Calculated properties

[r2SCAN+rVV10 shifted to the HSE06 gap] triclinic C₁₄H₁₈BrNO₃S (P1̄, #2): refractive index at 36° from [001] at a wavelength of 589 nm = 1.63, refractive index at 589 nm in a direction 43° from the b axis = 1.77, refractive index at 589 nm for light polarized at 28° to a = 1.81